Q: What does r2SCAN give for calcium scandium antimonide (CaScSb2) (I4/mmm, no. 139)?
A: The unit cell volume is 456.7 Å³ and the number of atoms in the cell is 16.

Q: What does r2SCAN give for CsRbCaH4 (I4mm)?
A: The cell volume V (Z = 2) is 313.0 Å³.

Q: What does r2SCAN give for the Zr-Os-Fe-Sn compound ZrOsFeSn (P-43m, no. 215)?
A: The volume of the conventional unit cell (16 atoms) is 256.2 Å³.

Task: estimate the r2SCAN+rVV10 result for KNa2AcBi2Se6 (C2/m, no. 12).
Answer: unit-cell volume (24 atoms) 695.3 Å³

Q: What does r2SCAN+rVV10 give for magnesium hafnium oxide (Mg2HfO4) (Imma, no. 74)?
A: The cell volume V is 325.1 Å³, the number of formula units Z is 4 and the volume per atom is 11.61 Å³.

Q: What does r2SCAN give for Mn3TiN3 (Pm-3m)?
A: The unit cell volume is 71.82 Å³ and the number of formula units Z is 1.

Q: What does HISS give for Ru2Ni3Al3Si2 (Amm2)?
A: The conventional cell volume (20 atoms) is 235.3 Å³.

Q: What does PBE give for ordered GaSb0.25P0.75 (P-43m, no. 215)?
A: The unit cell volume (8 atoms) is 183.7 Å³ and the volume per atom is 22.97 Å³.